Computed values

Au₅Al (space group P6̄2m), neutral Hᵢ center, 36-site supercell by PBEsol => density of states within about 0.4 eV of the Fermi level 0.301 states/eV per atom
Ce2Co2Si3Ge3 (space group C2) by r²SCAN+rVV10 => density of states within about 0.4 eV of the Fermi level 1.384 states/eV per atom, energy of mixing from CeCoGe3 and CeCoSi3 in the I4mm structure 5.446 meV/atom
TaMnB₄ (space group P6/mmm) by r²SCAN+rVV10 => density of states within about 0.4 eV of the Fermi level 0.262 states/eV per atom, largest spin moment on one atom 2.846 μB
famatinite Cu₃SbS₄ (space group I4̄2m), Te_Cu center (site 1 of 2), substitution level 1/12 by LDA => density of states within about 0.4 eV of the Fermi level 0.364 states/eV per atom
Co₂PtPdSi₂ (space group P4mm), Fe_Co center, dopant: Fe, 25% by HSE06 => density of states within about 0.4 eV of the Fermi level 0.190 states/eV per atom, spin polarisation near the Fermi level -48.00 %, net spin moment of the cell 4.538 μB, largest spin moment on one atom 2.909 μB
NbRh2Pt (space group P4/mmm) by HSE06 => density of states within about 0.4 eV of the Fermi level 0.459 states/eV per atom
Mn₅Si₃ (space group P6₃/mcm), Ga_Si center, substitution level 1/12 by r²SCAN => density of states within about 0.4 eV of the Fermi level 0.424 states/eV per atom, spin polarisation near the Fermi level -18.24 %, net spin moment of the cell 56.53 μB, largest spin moment on one atom 3.386 μB
PdAl2 (space group Fm-3m) by rSCAN => density of states within about 0.4 eV of the Fermi level 0.368 states/eV per atom
Sr₂Rh₃PdGe₄ (space group P4̄m2), neutral V_Rh center (5-fold site), 30-site supercell by HSE06 => density of states within about 0.4 eV of the Fermi level 0.480 states/eV per atom
Sc₄SSe₅ (space group C2/m) by r²SCAN (remark: doubtful: the average over energy may be far from the value at the Fermi level itself, and can even change the other way) => density of states within about 0.4 eV of the Fermi level 0.105 states/eV per atom
Hf2TiCu4Si4 (space group Immm) by SOGGA11 => density of states within about 0.4 eV of the Fermi level 0.444 states/eV per atom
BaSrHgSn (space group P4/mmm), superlattice period 2 + 2 by WC => density of states within about 0.4 eV of the Fermi level 0.498 states/eV per atom
Co₃NiP₄ (space group Pm), neutral V_P center (next to 5 Co and 1 Ni), 32-site supercell by HSE06 => density of states within about 0.4 eV of the Fermi level 0.302 states/eV per atom
Nb₁₀MnRe (space group I4/mmm) by r²SCAN => density of states within about 0.4 eV of the Fermi level 0.922 states/eV per atom
SrSnS₂F (space group P4/nmm), neutral S_Sn center, 40-site supercell by r²SCAN+SOC => density of states within about 0.4 eV of the Fermi level 0.209 states/eV per atom
HfVTi₃S₁₀ (space group P3m1) by LDA (remark: doubtful: the average over energy may be far from the value at the Fermi level itself, and can even change the other way) => density of states within about 0.4 eV of the Fermi level 0.350 states/eV per atom
FeCo₂GaC (space group P4/mmm) by r²SCAN+rVV10 => density of states within about 0.4 eV of the Fermi level 0.581 states/eV per atom, spin polarisation near the Fermi level -33.73 %, largest spin moment on one atom 2.155 μB
Ba₂Mn₂FeCoP₄ (space group C222) by r²SCAN+rVV10 (remark: doubtful: the cells may be in different spin or electronic states, so their differences needn't come from the stated change) => density of states within about 0.4 eV of the Fermi level 0.760 states/eV per atom, energy of mixing from BaMnCoP2 and BaMnFeP2 in the I-4m2 structure 34.33 meV/atom
Ti₂Al₅ (space group I4/mmm) by r²SCAN => density of states within about 0.4 eV of the Fermi level 0.650 states/eV per atom
WCo₃ (space group I4/mmm) by r²SCAN => density of states within about 0.4 eV of the Fermi level 0.740 states/eV per atom, spin polarisation near the Fermi level -28.92 %, largest spin moment on one atom 1.455 μB
La2ZrTiSi2 (space group P-4m2) by HSE06 => density of states within about 0.4 eV of the Fermi level 0.790 states/eV per atom
Ag₂Cu (space group C2/m) by HSE03 => density of states within about 0.4 eV of the Fermi level 0.255 states/eV per atom
BaPtSn₃ (space group Fmm2) by SCAN => density of states within about 0.4 eV of the Fermi level 0.359 states/eV per atom
Hf₂ZrTi₃N₆ (space group C2/m), -1.6% [100] uniaxial strain by HSE06 => density of states within about 0.4 eV of the Fermi level 0.311 states/eV per atom, energy relative to the unstrained cell 3.350 meV/atom, uniaxial stress, positive in tension -6.766 GPa